LaCuSb [P-6m2] by r2SCAN -> energy above hull 124 meV/atom, cohesive energy 4.36 eV/atom, states at Fermi level 0.73 per eV per atom, unenhanced Sommerfeld coefficient 5.13 mJ/(mol K²), density 7.21 g/cm³, formation energy with spin-orbit coupling -0.899 eV/atom
amorphous W80Ni20 by r2SCAN (remark: a learned potential made the glass; some cells are partly ordered) -> states at Fermi level 0.74 per eV per atom, bare Sommerfeld coefficient 2.0 ×10⁻⁴ k_B/K per atom